Simulation summary

Co3Al8 (C2/m) by SevenNet-0 (machine-learned potential) -> unit cell volume 294.2 Å³, number of formula units Z 2, volume per atom 13.37 Å³